r²SCAN+U predicts that NaMgPuCl6 (space group P-31c) has a magnetization of 0.24 T.
HSE06 predicts that Ca2Rh (space group I4/mmm) has a theoretical band-gap energy of 0.00 eV.